First-principles data

Formula	Symmetry	System	Method	Remark	Result	lab value
HfO4Zn2	C2/m	-	PBEsol	-	formation energy -2.3 eV/atom	-
Ga2TeSe2	I41md	holes	HSE06 with spin–orbit coupling	-	Seebeck coefficient at 600 K (doping 1e+18 per cm³) 557 μV/K; Seebeck coefficient at 600 K (doping 1e+19 per cm³) 363 μV/K; Seebeck coefficient at 600 K (doping 1e+20 per cm³) 196 μV/K; Seebeck coefficient at 600 K (doping 1e+21 per cm³) 98 μV/K	-
monoclinic ZrO2	P21/c	La on Zr's site next to N on O's site	HSE06	the host may rearrange around La_Zr–N_O(+4)	transition level above valence band (+4/+3) 1.11 eV; transition level below conduction band (+4/+3) 4.10 eV	-
2H-MoS2	-	complex of a missing Mo atom and a H interstitial	HSE06	v_Mo–H_i(-3) may not be converged	net spin moment (charge -3) 0 μB	-
La3Cu2B2N3	I4/mmm	-	r2SCAN	-	calculated band gap 0.0 eV	-
As3LaMg3	Pnma	-	HSE06	-	calculated band gap 0.9 eV	-
Al4AsNP2	Pm	-	r2SCAN	-	lattice constant a 6.043 Å; lattice constant b 3.691 Å; lattice constant c 6.455 Å; density 2.986 g/cm³; mean distance to the nearest neighbour 2.154 Å; β of the conventional cell 90.34 °	-
AuF6Pd2	C2/m	-	r2SCAN+rVV10	-	gap slope with pressure -35.0 meV/GPa; calculated gap slope with log volume 1.04 eV; calculated least direct gap slope with log volume 0.46 eV; log moment slope with log volume 0.26; hydrostatic bulk modulus 29.6 GPa	-
As2SeTe2	R-3m	-	HSE06	-	calculated band gap 0.8 eV	As2SeTe2 (amorphous): optical gap = 1.2 eV (absorption gap extrapolated to 0 K)
AsGa	-	complex of a C atom occupying an As lattice site and a missing As atom	r2SCAN	-	metastable transition level above valence band (+2/+1) 0.21 eV; metastable transition level above valence band (+1/0) -0.11 eV; metastable transition level above valence band (0/-1) 0.88 eV; metastable transition level above valence band (-1/-2) 0.89 eV	-
Ga2Pd9V	P4/mmm	-	r2SCAN	-	states at the Fermi level per eV per atom of its element (V 3d) 1.62; states at the Fermi level per eV per atom of its element (Pd 4d) 0.63; states at the Fermi level per eV per atom of its element (Ga 4s) 0.091; states at the Fermi level per eV per atom of its element (Ga 4p) 0.098	-
O6SnV2	P-31m	-	r2SCAN+rVV10	-	formation energy -2.4 eV/atom	-
Pb2STe	Cmmm	-	r2SCANh	-	calculated band gap 1.0 eV	-
CaNi3As2	C2/m	-	r2SCAN	-	field gradient Vzz (Ca) -0.90 ×10²¹ V/m²; field gradient's asymmetry (Ca) 0.35; quadrupole coupling size (Ca) 0.893 MHz; highest NQR line (Ca) 0.189 MHz	-
Ca2S4Si	Pnma	Si-on-S antisite defect, 8d site (0.17, 0.54, 0.27)	r2SCAN with HSE06 band edges	further charges may be stable	transition level above valence band (+4/+2) 0.88 eV; transition level below conduction band (+4/+2) 3.38 eV; transition level above valence band (+2/+1) 1.36 eV; transition level below conduction band (+2/+1) 2.89 eV; transition level above valence band (+1/0) 1.83 eV; transition level below conduction band (+1/0) 2.43 eV	-
Cu9HfIn2	R-3m	-	r2SCAN	-	electrons per atom (filled shells, Hf 5d) 3.1; band centre from the Fermi level (filled shells, Hf 5d) -2.56 eV; electrons per atom (filled shells, Cu 3d) 9.7; band centre from the Fermi level (filled shells, Cu 3d) -3.19 eV; electrons per atom (filled shells, In 5s) 1.2; band centre from the Fermi level (filled shells, In 5s) -6.04 eV	-